Simulation summary

| Crystal | Symmetry | System | Theory | Remark | Seebeck coefficient S at T = 600 K and doping concentration 1e+19 cm⁻³ [μV/K] | Seebeck coefficient S at T = 600 K and doping concentration 1e+20 cm⁻³ [μV/K] | Seebeck coefficient S at T = 600 K and doping concentration 1e+21 cm⁻³ [μV/K] |
|---|---|---|---|---|---|---|---|
| Cu$_2$TiS$_3$ | C2/m | conduction electrons | r2SCAN + spin-orbit coupling | The undoped crystal's own electrons and holes change the coefficient by 10 μV/K or more up to 10¹⁹ per cm³ at 600 K and up to 10²⁰ at 900 K, and the second set's often at heavier doping and lower temperature too. Those values, of which some even have their sign reversed, hang on the gap, and on giving electrons and holes the same relaxation time. r2SCAN usually makes a gap too narrow | -272 | -262 | -69 |